Simulation summary

r2SCAN gives Cr5NaSe8 (space group C2/m) a band-gap shift per unit pressure of -34.6 meV/GPa, a computed band gap volume deformation potential of 1.70 eV, a computed change in the smallest direct energy gap per unit volumetric strain of 1.54 eV, a fractional change in magnetic moment per fractional change in volume of 0.37 and a bulk modulus (K) of 49.1 GPa.
r2SCAN+U predicts that Ni2O5S (space group C2/m) has a band-gap shift per unit pressure of -14.0 meV/GPa, a computed band gap volume deformation potential of 0.85 eV, a computed change in the smallest direct energy gap per unit volumetric strain of 0.88 eV, a fractional change in magnetic moment per fractional change in volume of 0.00 and a bulk modulus (K) of 61.1 GPa.